Simulation summary

Crystal; Symmetry; Theory; Result
rhombohedral lithium scandium indium chloride (Li2ScInCl6); R-3; r2SCAN + SOC; "spin-orbit-induced spin splitting in the valence band 0.00 meV; spin-splitting parameter α of the valence band 0.00 eV Å; conduction-band spin splitting Δc 0.00 meV; k-linear conduction-band spin-splitting coefficient 0.00 eV Å"
triclinic C11H7ClN4O; P-1; r2SCAN + SOC; "spin-orbit-induced spin splitting in the valence band 0.00 meV; spin-splitting parameter α of the valence band 0.00 eV Å; conduction-band spin splitting Δc 0.00 meV; k-linear conduction-band spin-splitting coefficient 0.00 eV Å"
triclinic cadmium aluminum boride (CdAl2B28); P1; r2SCAN + SOC; "spin-orbit-induced spin splitting in the valence band 2 meV; conduction-band spin splitting Δc 2 meV"
triclinic C8H12ClNO6; P-1; r2SCAN + SOC; "spin-orbit-induced spin splitting in the valence band 0.00 meV; spin-splitting parameter α of the valence band 0.00 eV Å; conduction-band spin splitting Δc 0.00 meV; k-linear conduction-band spin-splitting coefficient 0.00 eV Å"
monoclinic lithium cadmium chloride (LiCdCl3); P21/m; r2SCAN + SOC; "spin-orbit-induced spin splitting in the valence band 0.00 meV; spin-splitting parameter α of the valence band 0.00 eV Å; conduction-band spin splitting Δc 0.00 meV; k-linear conduction-band spin-splitting coefficient 0.00 eV Å"
monoclinic C7H16B9N; Cc; r2SCAN + SOC; "spin-orbit-induced spin splitting in the valence band 0.00 meV; conduction-band spin splitting Δc 0.00 meV"
monoclinic zinc beryllium telluride (ZnBeTe2); Cm; r2SCAN + SOC; "spin-orbit-induced spin splitting in the valence band 0.00 meV; spin-splitting parameter α of the valence band 0.11 eV Å; conduction-band spin splitting Δc 15 meV"
monoclinic silver cadmium chloride (AgCdCl3); C2/m; r2SCAN + SOC; "spin-orbit-induced spin splitting in the valence band 0.00 meV; spin-splitting parameter α of the valence band 0.00 eV Å; conduction-band spin splitting Δc 0.00 meV; k-linear conduction-band spin-splitting coefficient 0.00 eV Å"
orthorhombic ordered Na0.5Li0.5YF4; Cmcm; r2SCAN + SOC; "spin-orbit-induced spin splitting in the valence band 0.00 meV; spin-splitting parameter α of the valence band 0.00 eV Å; conduction-band spin splitting Δc 0.00 meV; k-linear conduction-band spin-splitting coefficient 0.00 eV Å"
rhombohedral silver rhodium sulfide (AgRhS2); R-3m; r2SCAN + SOC; "spin-orbit-induced spin splitting in the valence band 0.00 meV; spin-splitting parameter α of the valence band 0.00 eV Å; conduction-band spin splitting Δc 0.00 meV; k-linear conduction-band spin-splitting coefficient 0.00 eV Å"
orthorhombic strontium tungsten oxide (Sr2WO5); Pnma; r2SCAN + SOC; "spin-orbit-induced spin splitting in the valence band 0.00 meV; spin-splitting parameter α of the valence band 0.00 eV Å; conduction-band spin splitting Δc 0.00 meV; k-linear conduction-band spin-splitting coefficient 0.00 eV Å"
monoclinic C14H18Cl2N2S2; P21/c; r2SCAN + SOC; "spin-orbit-induced spin splitting in the valence band 0.00 meV; spin-splitting parameter α of the valence band 0.00 eV Å; conduction-band spin splitting Δc 0.00 meV; k-linear conduction-band spin-splitting coefficient 0.00 eV Å"